DFT results

AgPdSr2 (space group P4/mmm)
functional: HISS
unit-cell volume (Z = 1): 115.2 Å³

AlFeLi2O4 (space group Pc)
functional: PBE+U
unit-cell volume: 175.2 Å³
number of atoms in the cell: 16

MoN2Nb (space group P-6m2)
functional: PET-OMAD-S (machine-learned potential)
unit-cell volume (8 atoms): 81.66 Å³

AgMg (space group R-3m)
functional: GGA-PBEsol
unit-cell volume (hexagonal axes): 108.7 Å³
number of atoms in the cell: 6

GeSe3Y4 (space group I4/mmm)
functional: GGA-PBEsol
unit-cell volume (16 atoms): 375.2 Å³

lithium rhenate(VII) (space group P2/c)
functional: r²SCAN
unit-cell volume: 131.8 Å³
number of formula units Z: 2
volume per atom: 10.98 Å³

platinous sulfide (space group P42/m)
functional: GGA-PBEsol
unit-cell volume: 268.9 Å³
number of atoms in the cell: 16
volume per atom: 16.81 Å³

SSe2Y2 (space group Immm)
functional: PET-MAD-S 1.6+D3(BJ) (machine-learned potential)
unit-cell volume (10 atoms): 273.4 Å³

AgSScTe (space group Pmm2)
functional: PET-OMat-S+D3(BJ) (machine-learned potential)
unit-cell volume (4 atoms): 88.64 Å³

Co7Pd (space group P-6m2)
functional: GGA-PBEsol
unit-cell volume (8 atoms): 88.40 Å³

CoN5Ti2W (space group Cm)
functional: r²SCAN
unit-cell volume (18 atoms): 183.4 Å³
volume per atom: 10.19 Å³

Ag2InGe (space group Pmma)
functional: r²SCAN
unit-cell volume (16 atoms): 326.2 Å³

Pb12S10SeTe (space group C2/m)
functional: PET-MAD-S 1.6 (machine-learned potential)
unit-cell volume (48 atoms): 1328 Å³

Ca2Al2Hf2O9 (space group Pbcn)
functional: r²SCAN
unit-cell volume (Z = 4): 748.2 Å³
volume per atom: 12.47 Å³

GeMg4Sn (space group P4/mmm)
functional: r²SCAN
unit-cell volume: 141.8 Å³
number of formula units Z: 1

Al4As4CdS (space group R3m)
functional: PET-OMat-S (machine-learned potential)
unit-cell volume (hexagonal axes, Z = 3): 718.9 Å³

Br8Hg2V3 (space group C2/m)
functional: r2SCAN+U+rVV10
unit-cell volume (26 atoms): 846.0 Å³
volume per atom: 32.54 Å³

Co2Rh (space group Immm)
functional: MACE-MPA-0 (machine-learned potential)
unit-cell volume (6 atoms): 73.84 Å³
volume per atom: 12.31 Å³

Co3In2Te2 (space group R-3m)
functional: PET-OMat-S (machine-learned potential)
unit-cell volume (hexagonal axes): 402.8 Å³
number of formula units Z: 3
volume per atom: 19.18 Å³

niobium(II) oxide (space group Pm-3m)
functional: GGA-PBEsol
unit-cell volume: 73.62 Å³
number of atoms in the cell: 6

SZr3 (space group Cmcm)
functional: r²SCAN
unit-cell volume: 313.3 Å³
number of formula units Z: 4
volume per atom: 19.58 Å³

Sc4Po3Te (space group Pm-3m)
functional: HISS
unit-cell volume (Z = 1): 214.7 Å³
volume per atom: 26.84 Å³

Cl3CsK2 (space group P-3m1)
functional: r²SCAN
unit-cell volume: 208.3 Å³
number of atoms in the cell: 6
volume per atom: 34.72 Å³

Al2BP3 (space group Imm2)
functional: HSE
unit-cell volume: 206.2 Å³
number of formula units Z: 2